| compound | space group | system | method | remark | result | measured |
|---|---|---|---|---|---|---|
| Li3Ga2I6 | P-31m | - | r2SCAN+rVV10 | - | density 3.99 g/cm^3; decomposition energy (negative if stable) 51 meV/atom; cohesive energy (E_coh) 2.71 eV atom⁻¹ | - |
| Mn2Ge | P-62m | - | DFT (r2SCAN) | - | maximum local moment m_max 3.41 μB; magnetisation μ0M 1.73 T; abs((N_↑ − N_↓)/(N_↑ + N_↓)) at EF 61 %; ferromagnetic stabilization energy relative to the lowest competing magnetic order 58 meV per magnetic atom | - |
| rock-salt KBr | - | - | DFT-PBEsol | - | Hill-averaged shear modulus GH 8.16 GPa; E_VRH 20.82 GPa; elastic constant C11 36.98 GPa; elastic constant C12 4.81 GPa; elastic constant C44 4.98 GPa; ω_max(Γ) of the simulation cell 122.8 cm^-1 | shear modulus 7.86 GPa (NaCl structure, polycrystal, 298 K, Voigt-Reuss-Hill average of single-crystal constants, from single-crystal elastic constants), Young's modulus 26.9 GPa (cubic, single crystal), C11 35 GPa (single crystal, 298 K, adiabatic), C12 5.8 GPa (adiabatic), C44 5.1 GPa (cubic, single crystal, 298 K) |
| HfZr2C2N | P3m1 | - | DFT-PBEsol | without LO-TO splitting | highest Γ-point phonon frequency 638 cm^-1 | - |
| tetragonal NaZnP | #129 | - | DD-RSH-CAM with spin-orbit coupling | - | calculated electronic band gap 2.20 eV | - |
| triclinic Tl5BiO4 | #1 | non-spin-polarized | DFT (r2SCAN) | - | calculated direct band gap 1.42 eV | - |
| Cu3ZnAsO8 | R-3m | - | DFT (r2SCAN) | - | density 5.69 g/cm^3; cohesive energy (E_coh) 3.72 eV atom⁻¹; density of states at the Fermi level 0.014 per eV per atom | - |
| cubic KZnF3 | - | - | DFT (LDA) | doubtful | harmonic average of the effective mass of holes over crystal directions 1.108 m_e | - |
| double half-Heusler Ti2FeNiSb2 | - | - | DFT (r2SCAN) | - | magnetic moment per atom 0.00 μB per atom | - |
| hexagonal NaSrP | #189 | - | DFT (r2SCAN) | - | electron density-of-states effective mass 0.40 m_e; effective electron mass mn* in the direction of lowest mass 0.16 m_e; maximum directional electron effective mass 0.77 m_e; vertical energy gap from the conduction band edge to the next band up 0.18 eV; valence-band DOS effective mass 0.77 m_e; hole effective mass in the lightest direction 0.23 m_e | - |
| orthorhombic Cs3SbS4 | #62 | - | r2SCAN+rVV10 | - | formation energy per atom -1.14 eV atom⁻¹ | - |
| cubic Be5Co | #216 | - | DFT (LDA) | without LO-TO splitting | highest Γ-point phonon frequency 1010 cm^-1 | - |
| orthorhombic Lu2Ni3ZnSi4 | #72 | - | DFT-PBE | - | formation energy per atom -0.68 eV atom⁻¹ | - |
| hexagonal YMgAl | #189 | - | DFT (r2SCAN) | - | magnetic moment per atom 0.00 μB per atom | - |
| V2Be3As | P63/mmc | - | DFT (r2SCAN) | - | modulus of rigidity (G) 141 GPa; elastic modulus 332 GPa | - |
| monoclinic CuTe2I | #14 | - | r2SCAN+rVV10 | - | magnetic moment per atom 0.00 μB per atom | - |